Q: What does r2SCAN give for Fe2Rh3Pt3 in Pmmm?
A: The log moment slope with log volume is 0.52 and the hydrostatic bulk modulus is 248 GPa.

Q: What does r²SCAN+rVV10 give for Sc4Bi3 in I-43d?
A: The log moment slope with log volume is 0.29 and the hydrostatic bulk modulus is 69.4 GPa.

Q: What does r2SCAN give for Sc2ZrZn5 in I4/mmm, No. 139?
A: The log moment slope with log volume is 1.36 and the hydrostatic bulk modulus is 92.9 GPa.

Q: What does r2SCAN give for Y2FeGe4 in Amm2, No. 38?
A: The log moment slope with log volume is 1.24 and the hydrostatic bulk modulus is 81.3 GPa.

Q: What does r2SCAN give for NiCuAu2 in Cmmm, No. 65?
A: The log moment slope with log volume is 7.60 and the hydrostatic bulk modulus is 167 GPa.

Task: estimate the r2SCAN result for CaNi5P2 in Immm, No. 71.
Answer: log moment slope with log volume 3.99 and hydrostatic bulk modulus 146 GPa

Task: estimate the r²SCAN+U result for FeW(PO4)2 in P21/m, No. 11.
Answer: log moment slope with log volume 0.04 and hydrostatic bulk modulus 56.4 GPa

Task: estimate the r2SCAN result for CaLaYAg in P4mm.
Answer: log moment slope with log volume 0.50 and hydrostatic bulk modulus 32.3 GPa